DFT results

According to PBE+D3, β-antimony dioxide (No. 15) has a volume of the conventional unit cell (24 atoms) of 315.2 Å³.

At the PBEsol level, BAlAsSb (No. 156) shows a volume of the conventional unit cell of 83.09 Å³, a number of atoms in the cell of 4 and a volume per atom of 20.77 Å³.

According to WC, Zn2Si (No. 225) has a volume of the unit cell of 197.3 Å³ and a number of formula units Z of 4.

According to r2SCAN+D4, VNCl4 (P-1) has a cell volume (Z = 2) of 276.2 Å³.

According to r2SCAN, Sc5Rh4Pt (No. 123) has a unit cell volume (Z = 1) of 167.8 Å³ and a volume per atom of 16.78 Å³.

At the HISS level, CaAuZn2Sn (No. 107) shows a volume of the unit cell (10 atoms) of 216.8 Å³.

According to SevenNet-0 (machine-learned potential), AlGa3Ge4O14 (P1) has a unit cell volume of 272.6 Å³, a number of atoms in the cell of 22 and a volume per atom of 12.39 Å³.

According to PBE, Pb2ZrTiO6 (I4mm) has a cell volume V of 281.1 Å³ and a number of atoms in the cell of 20.

At the LDA level, ordered Ba0.5Sr0.5Mg2 (No. 216) shows a unit cell volume (24 atoms) of 723.4 Å³ and a volume per atom of 30.14 Å³.

At the HSE06 level, FeCo2Al3 (No. 139) shows a unit cell volume (24 atoms) of 267.9 Å³.

At the rSCAN level, B2 TiRu (Pm-3m) shows a cell volume of 28.81 Å³ and a number of formula units Z of 1.

At the LDA level, NbPtGa (F-43m) shows a volume of the unit cell of 211.1 Å³ and a number of formula units Z of 4.

At the PBE level, Mg2Ti3NiC (No. 227) shows a conventional cell volume of 1633 Å³ and a number of formula units Z of 16.

According to HSE06, Rh6Pt (No. 12) has a conventional cell volume (Z = 2) of 192.1 Å³.

According to HSEsol, ordered Mg0.5Cd0.25Hg0.25Se (No. 121) has a unit-cell volume of 431.1 Å³ and a number of atoms in the cell of 16.

According to r2SCAN, scandium orthoniobate (ScNbO4) (No. 88) has a cell volume V (24 atoms) of 263.3 Å³.

At the vdW-DF-cx level, alpha-germanium(II) selenide shows a cell volume V (Z = 4) of 189.2 Å³ and a volume per atom of 23.66 Å³.

At the r2SCAN+rVV10 level, AgCu2SbTe4 (I-42m) shows a unit cell volume of 464.3 Å³, a number of formula units Z of 2 and a volume per atom of 29.02 Å³.

According to GFN1-xTB (tight binding), WC-type vanadium(IV) carbide has a unit cell volume of 17.83 Å³, a number of atoms in the cell of 2 and a volume per atom of 8.913 Å³.

At the PBEsol level, LaRhGa4SiGe (No. 99) shows a unit cell volume of 146.2 Å³ and a number of formula units Z of 1.

At the r2SCAN+D3(BJ)-ATM level, GaAlAsP (I212121) shows a volume of the conventional unit cell (16 atoms) of 341.5 Å³.

At the r2SCAN+rVV10 level, YAlTe3 (No. 40) shows a unit cell volume of 722.4 Å³ and a number of formula units Z of 4.

According to r2SCAN, Ru6Au7Ge2Si3 (No. 123) has a volume of the conventional unit cell (18 atoms) of 265.7 Å³.

At the MACE-MPA-0 (machine-learned potential) level, magnesium metastannate (MgSnO3) (No. 167) shows a cell volume (hexagonal axes, Z = 6) of 355.3 Å³.

According to r2SCAN, Ag3Cu2NiSn2 (R3m) has a volume of the unit cell (hexagonal axes) of 390.8 Å³ and a number of atoms in the cell of 24.

According to MACE-MPA-0 (machine-learned potential), CoPt2Cu (No. 47) has a conventional cell volume (Z = 1) of 54.81 Å³.

At the PET-MAD-S 1.6+D3(BJ) (machine-learned potential) level, HfGeZrTiO8 (No. 82) shows a volume of the conventional unit cell of 250.8 Å³ and a number of atoms in the cell of 24.

According to r2SCAN, RbAg3F6 (No. 65) has a volume of the unit cell (Z = 2) of 336.0 Å³.

At the HSE06 level, Sc2AsTe (No. 194) shows a volume of the unit cell of 180.7 Å³ and a number of atoms in the cell of 8.

At the r2SCAN level, SrLaAg2Sn2 (No. 164) shows a unit-cell volume (Z = 1) of 166.8 Å³ and a volume per atom of 27.79 Å³.

At the PBE level, Ba3TaNbO8 (No. 160) shows a unit cell volume (hexagonal axes, 39 atoms) of 702.6 Å³.

According to HSE06, NaAuSe (No. 216) has a volume of the unit cell of 269.2 Å³ and a number of atoms in the cell of 12.